DFT results

According to PBE, CoLaMg4 (No. 189) has a volume of the unit cell of 405.4 Å³, a number of formula units Z of 3 and a volume per atom of 22.52 Å³.
At the GFN1-xTB (tight binding) level, SiC4 (No. 160) shows a volume of the unit cell (hexagonal axes) of 228.5 Å³ and a number of atoms in the cell of 30.
According to PET-OMAD-S (machine-learned potential), Ga4CuPd3La2 (No. 115) (remark: doubtful: it relaxed to a cell whose proportions differ from the given one's by over 8%) has a volume of the unit cell of 188.8 Å³ and a number of formula units Z of 1.
According to MACE-MPA-0 (machine-learned potential), Pd5Pt3Ge8 (No. 6) has a volume of the unit cell of 265.7 Å³ and a number of formula units Z of 1.
At the r2SCAN level, Ta3C2 (No. 166) shows a volume of the unit cell (hexagonal axes, Z = 3) of 190.8 Å³ and a volume per atom of 12.72 Å³.
At the MACE-MPA-0 (machine-learned potential) level, PtCoSi (No. 194) shows a volume of the unit cell (Z = 2) of 76.15 Å³.
At the PET-OMat-S (machine-learned potential) level, NbTa2CN2 (No. 156) shows a volume of the unit cell of 67.16 Å³ and a number of atoms in the cell of 6.
According to r2SCAN+rVV10, PbLiIO6 (No. 149) has a volume of the unit cell (Z = 1) of 115.2 Å³.
At the PBE level, Pt2B (No. 194) shows a volume of the unit cell (Z = 2) of 77.99 Å³.
At the AM05 level, NiRuGe (No. 129) shows a volume of the unit cell of 76.82 Å³ and a number of atoms in the cell of 6.
At the vdW-DF3-opt2 level, VGe2W3 (No. 123) shows a volume of the unit cell of 89.85 Å³ and a number of atoms in the cell of 6.
According to PBEsol, YCu (Pm-3m) has a volume of the unit cell of 40.13 Å³ and a number of atoms in the cell of 2.